First-principles data

Pt3Sn (space group P63/mmc), (0001) surface, 6.9 Å film by r2SCAN -> surface energy σ 1.2 J/m²
orthorhombic ZnSb (001) (space group Pbca), outermost layer Zn, subsurface Sb by r2SCAN -> surface energy σ 0.4 J/m²